Computed values

Compound & Symmetry & System & Functional & Result \\
\hline
GdMnCl6 & C2 & - & r²SCAN+U+rVV10 & electron effective mass at 7° from [101] 2.2 mₑ; electron effective mass along the b axis 3.5 mₑ; electron effective mass at 4° from [10−1] 5.1 mₑ \\
Au4In3Sb3 & #156 & - & DFT (r2SCAN) & formation energy from the elements -0.1 eV atom⁻¹ \\
BiCuO2 & #11 & hole carriers & HSE06 + spin-orbit coupling & peak thermoelectric power factor per relaxation time at 300 K 19 ×10¹⁰ W/(m K² s); peak thermoelectric power factor per relaxation time at 600 K 42 ×10¹⁰ W/(m K² s); peak thermoelectric power factor per relaxation time at 900 K 52 ×10¹⁰ W/(m K² s) \\
SrAl2C2 & P-3m1 & +1% biaxial strain in the (0001) plane & DFT-PBEsol & wavenumber of the lowest-lying optical phonon at the Brillouin zone centre (negative if imaginary) 143.8 1/cm; isotropic average of the lattice thermal conductivity tensor at 300 K 18.04 W m⁻¹ K⁻¹; κ_lat ⊥ c at 300 K 20.81 W m⁻¹ K⁻¹; phonon thermal conductivity along the c-axis at 300 K 12.51 W m⁻¹ K⁻¹; κl,avg (300 K, no isotope scattering) 18.19 W m⁻¹ K⁻¹ \\
La2AuGa3 & #25 & - & DFT (r2SCAN) & interband imaginary permittivity ε″ at 0.5 eV 56; interband imaginary permittivity ε″ at 0.75 eV 44; interband imaginary permittivity ε″ at 1 eV 31; interband imaginary permittivity ε″ at 1.25 eV 26; interband imaginary permittivity ε″ at 1.5 eV 14; interband imaginary permittivity ε″ at 2 eV 13 \\
AgCu2AlSe4 & #121 & - & DFT (r2SCAN) & average Bader volume per Ag atom 21.9 Å3; average Bader volume per Cu atom 14.7 Å3; average Bader volume per Al atom 6.5 Å3; average Bader volume per Se atom 30.2 Å3 \\
Ti5WGa4 & #123 & - & DFT (r2SCAN) & net spin moment μS from a spin-orbit calculation 0.85 μB per formula unit \\
Co4IrAl5 & #123 & - & DFT (r2SCAN) & d ln μ/d ln V of the magnetic moment μ 3.19; bulk modulus 195 GPa \\
V4Mn3Ir & #47 & - & DFT (r2SCAN) & Ir local moment 0.24 μ_B \\
RuSiSe & Pmn21 & - & hybrid DFT (HSE06) & calculated VBM–CBM gap 1.1 eV \\
Sn5O2(PO4)2 & #2 & - & DFT (r2SCAN) & elastic stiffness C11 46.3 GPa; elastic stiffness C12 9.4 GPa; elastic stiffness C13 1.4 GPa; elastic stiffness C22 39.2 GPa; elastic stiffness C23 5.2 GPa; elastic stiffness C33 48.3 GPa \\
C12H9I2N3Pb & #9 & (20-1) surface plane, terminated by H over H and C2I, from the bulk band edges & r²SCAN+rVV10 & surface EA 3.6 eV \\